Computed values

Crystal  Symmetry  Method  Interband threshold energy E_ib [eV]  Solar absorptance of an opaque sample [%]  Visible light transmittance of a 10 nm film [%]  Energy width ΔE of the hyperbolic window [eV]  Absorptive part ε_2 of the interband dielectric function averaged from 800 to 2500 nm
Ag₃BO₃  R32  r2SCAN  0.42  81  72  0.00  2.9
ThHf2N4  Cmcm  r2SCAN  0.99  71  63  0.00  1.1